First-principles data

InSbTe<sub>3</sub> (space group R3m) | r2SCAN+rVV10 | average volume per atom 32.1 A^3/atom